First-principles data

orthorhombic GdScO$_{3}$; MACE-MPA-0+D3(BJ) (machine-learned potential); volume of the unit cell (20 atoms): 249.4 Å³
CuCa₂SbO₄ (#123); DFT-PBE; volume of the unit cell: 111.7 Å³; number of atoms in the cell: 8; volume per atom: 13.97 Å³
Dy$_{3}$CdO$_{2}$(BH$_{4}$)$_{2}$Br$_{4}$F (P3); r2SCAN+rVV10; volume of the unit cell: 304.1 Å³; number of formula units Z: 1
bcc W; PET-OMat-S (machine-learned potential); volume of the unit cell (2 atoms): 32.34 Å³
Y$_{2}$RhPd (Fm$\bar{3}$m); DFT-PBEsol; volume of the unit cell (Z = 4): 320.6 Å³
RbCa$_{2}$TaO$_{5}$ (Immm); PET-OMat-S (machine-learned potential); volume of the unit cell (18 atoms): 270.5 Å³
Ca$_{2}$MnAsCl$_{3}$ (P4/mmm); DFT-PBE; volume of the unit cell: 179.7 Å³; number of atoms in the cell: 7
face-centered cubic Zr; MACE-MPA-0 (machine-learned potential); volume of the unit cell: 93.31 Å³; number of atoms in the cell: 4
OF2 (Fm-3m); rev-vdW-DF2; volume of the unit cell (12 atoms): 119.1 Å³
Ti$_{5}$Co$_{11}$ (P4mm); EAM (force field); volume of the unit cell (16 atoms): 208.3 Å³; volume per atom: 13.02 Å³
ReB$_{2}$ (Pmmn); RPBE; volume of the unit cell (6 atoms): 55.86 Å³
Ag$_{4}$Al$_{3}$GaS$_{8}$ (C2); DFT-PBEsol (remark: doubtful: it relaxed to a cell whose proportions differ from the given one's by over 8%); volume of the unit cell: 663.5 Å³; number of formula units Z: 2